Q: What does r2SCAN+rVV10 give for AuSbP2F12 (space group P21/c)?
A: The energy above hull is 111 meV/atom, the cohesive energy is 3.95 eV/atom, the density is 4.16 g/cm³ and the formation energy with spin-orbit coupling is -2.423 eV/atom.

Q: What does r2SCAN+rVV10 give for Tl2NbOCl5 (space group I4mm)?
A: The energy above hull is 29 meV/atom, the cohesive energy is 3.96 eV/atom, the density is 5.07 g/cm³ and the formation energy with spin-orbit coupling is -1.591 eV/atom.

Q: What does r2SCAN+rVV10 give for C18H14MnN8O4 (space group P-1)?
A: The energy above hull is 344 meV/atom, the cohesive energy is 5.07 eV/atom and the density is 1.48 g/cm³.

Task: estimate the r2SCAN+rVV10 result for Fr2Rb5O2Br3 (space group I4/mmm).
Answer: energy above hull 10 meV/atom, density 4.45 g/cm³ and formation energy with spin-orbit coupling -1.566 eV/atom

Task: estimate the r2SCAN+U result for K2BiCu3F12 (space group C2/m).
Answer: energy above hull 32 meV/atom, density 4.54 g/cm³ and formation energy with spin-orbit coupling -2.240 eV/atom

Task: estimate the r2SCAN+U result for NiP4O11 (space group P21/c).
Answer: energy above hull 0.0 meV/atom and density 2.91 g/cm³

Task: estimate the r2SCAN+rVV10 result for RbPuI4 (space group C2/m).
Answer: energy above hull 59 meV/atom, cohesive energy 3.21 eV/atom, density 4.95 g/cm³ and formation energy with spin-orbit coupling -1.455 eV/atom

Task: estimate the r2SCAN+U result for Na2ZnMnO4 (space group P2/m).
Answer: energy above hull 26 meV/atom and density 4.65 g/cm³

Q: What does r²SCAN give for LaBi2IO8 (space group Cmmm)?
A: The energy above hull is 85 meV/atom, the cohesive energy is 4.12 eV/atom, the density is 7.08 g/cm³ and the formation energy with spin-orbit coupling is -1.328 eV/atom.

Task: estimate the r2SCAN+U+rVV10 result for RbCuAuBr6 (space group P1).
Answer: energy above hull 72 meV/atom, density 4.84 g/cm³ and formation energy with spin-orbit coupling -0.648 eV/atom

Task: estimate the r²SCAN result for Ti2O(AsO4)2·H2O (space group C2).
Answer: energy above hull 0.0 meV/atom, cohesive energy 5.04 eV/atom and density 3.69 g/cm³

Q: What does r2SCAN+rVV10 give for Sr2AlGeP (space group P21/m)?
A: The energy above hull is 47 meV/atom, the cohesive energy is 3.92 eV/atom and the density is 3.58 g/cm³.

Q: What does r2SCAN+rVV10 give for TaOSCl7 (space group Pnma)?
A: The energy above hull is 0.0 meV/atom, the cohesive energy is 3.63 eV/atom, the density is 3.12 g/cm³ and the formation energy with spin-orbit coupling is -1.281 eV/atom.

Task: estimate the r2SCAN+rVV10 result for TlBaBiBr6 (space group P-31c).
Answer: energy above hull 74 meV/atom, cohesive energy 3.15 eV/atom, density 4.82 g/cm³ and formation energy with spin-orbit coupling -1.307 eV/atom

Task: estimate the r²SCAN result for KMg(NH)(NH2) (space group Pnma).
Answer: energy above hull 0.0 meV/atom, cohesive energy 3.32 eV/atom and density 1.86 g/cm³

Q: What does r2SCAN+rVV10 give for CaN2Cl2 (space group C2/m)?
A: The energy above hull is 24 meV/atom, the cohesive energy is 4.57 eV/atom and the density is 1.82 g/cm³.

Task: estimate the r2SCAN+U+rVV10 result for CoFe2Br8 (space group C2/m).
Answer: energy above hull 52 meV/atom and density 4.13 g/cm³

Q: What does r2SCAN+rVV10 give for CsBaNbSe4 (space group P21/m)?
A: The energy above hull is 0.0 meV/atom, the cohesive energy is 4.49 eV/atom and the density is 4.62 g/cm³.

Q: What does r2SCAN+rVV10 give for C15H14N2O (space group P-1)?
A: The energy above hull is 150 meV/atom, the cohesive energy is 5.13 eV/atom and the density is 1.39 g/cm³.

Q: What does r2SCAN+rVV10 give for C15H13FO2 (space group P-1)?
A: The energy above hull is 204 meV/atom, the cohesive energy is 5.12 eV/atom and the density is 1.47 g/cm³.

Q: What does r2SCAN+rVV10 give for Tl3Ce2US6 (space group C2/m)?
A: The energy above hull is 44 meV/atom, the cohesive energy is 4.91 eV/atom and the density is 6.59 g/cm³.

Task: estimate the r²SCAN result for K2Pa2O5F2 (space group I4/mmm).
Answer: energy above hull 54 meV/atom, cohesive energy 6.25 eV/atom, density 5.30 g/cm³ and formation energy with spin-orbit coupling -3.507 eV/atom

Q: What does r2SCAN+rVV10 give for K4TlI5 (space group I4/mmm)?
A: The energy above hull is 4 meV/atom, the cohesive energy is 2.83 eV/atom, the density is 3.86 g/cm³ and the formation energy with spin-orbit coupling is -1.467 eV/atom.

Task: estimate the r2SCAN+rVV10 result for C17H10ClF4N3 (space group P-1).
Answer: energy above hull 376 meV/atom, cohesive energy 5.15 eV/atom and density 1.69 g/cm³